Formula, Space group, Functional, Result
SrPt₂, "Fd-3m, No. 227", r2SCAN meta-GGA, cell volume V 479.6 Å³; number of formula units Z 8
LiBiSe₂, "Fd-3m, No. 227", r2SCAN+rVV10, cell volume V 1533 Å³; number of formula units Z 16
PdNb₂Se₆, "C2/m, No. 12", r2SCAN+D3(BJ), cell volume V 393.0 Å³; number of formula units Z 2
Cs₃ZnBr₅, "I4/mcm, No. 140", DFT-LDA, cell volume V 1272 Å³; number of atoms in the cell 36
AgHg₂I₅, "P1, No. 1", r2SCAN meta-GGA, cell volume V 340.0 Å³; number of atoms in the cell 8
K₂HOBr, "P2₁/m, No. 11", DFT (PBEsol), cell volume V (Z = 2) 223.8 Å³; volume per atom 22.38 Å³
YMg₃P₃, "P-31m, No. 162", r2SCAN+rVV10, cell volume V 307.2 Å³; number of atoms in the cell 14
Sr₂CaCu₉, "R-3m, No. 166", r2SCAN meta-GGA, cell volume V (hexagonal axes) 605.2 Å³; number of formula units Z 3
Ti₅Os₄, "R-3, No. 148", r2SCAN meta-GGA, "cell volume V (hexagonal axes, 54 atoms) 799.7 Å³"
Cu₅NiAl₆Se₁₂, "Pmm2, No. 25", r2SCAN meta-GGA, cell volume V (48 atoms) 1031 Å³; volume per atom 21.47 Å³
TiRu₂O₆, "P4₂/mnm, No. 136", r2SCAN+U, cell volume V 191.5 Å³; number of formula units Z 2; volume per atom 10.64 Å³
alpha-AgGaO2, R-3m, DFT (PBEsol), cell volume V (hexagonal axes) 143.3 Å³; number of formula units Z 3
Ag₂CuSn, "P3m1, No. 156", r2SCAN meta-GGA, cell volume V 72.42 Å³; number of formula units Z 1
ordered W₀.₇₅Mo₀.₂₅S₂, "P-6m2, No. 187", GFN1-xTB (tight binding), cell volume V 205.7 Å³; number of atoms in the cell 12; volume per atom 17.14 Å³
AgCuCdSiTe₄, "I-4, No. 82", r2SCAN+rVV10, cell volume V (16 atoms) 466.7 Å³; volume per atom 29.17 Å³
Mg₃ZnSi₂O₈, "Cm, No. 8", DFT (PBEsol), cell volume V 246.3 Å³; number of atoms in the cell 28; volume per atom 8.798 Å³